According to r2SCAN + SOC, InGaAlSb3 (Imm2) (remark: The undoped crystal's own electrons and holes change the coefficient by 10 μV/K or more up to 10¹⁸ per cm³ at 600 K and up to 10¹⁹ at 900 K, and the second set's often at heavier doping and lower temperature too. Those values, of which some even have their sign reversed, hang on the gap, and on giving electrons and holes the same relaxation time. r2SCAN usually makes a gap too narrow. HSE06 gives these bands a gap of 0.72 eV) has a Seebeck coefficient Sc of the undoped material at 300 K of -515 μV K⁻¹, a Seebeck coefficient Sc of the undoped material at 600 K of -226 μV K⁻¹ and a Seebeck coefficient Sc of the undoped material at 900 K of -136 μV K⁻¹.